## MgV4O10 in Pm
r2SCAN+U results
V–O nearest-neighbor distance: 1.63 Å
Mg–O nearest-neighbor distance: 2.04 Å

## KTlCl4 in I4_1/a, conduction-band electrons
HSE06 + SOC results
(S²σ/τ)_max at room temperature subject to abs(S) ≥ 100 μV/K: 3.2 ×10¹⁰ W/(m K² s)

## Cu2HgGeTe2Se2 in C2, F on Se's site, in the growth that favours it most
r2SCAN+rVV10 with HSE06 band edges results
E_form at the VBM (q = +1): 1.08 eV
E_form at the VBM (q = -1): 1.65 eV
E_form at the VBM (q = -2): 2.58 eV

## ZnMn11O16 in C222
r2SCAN+U results
magnetic moment: 0.18 Bohr magnetons per atom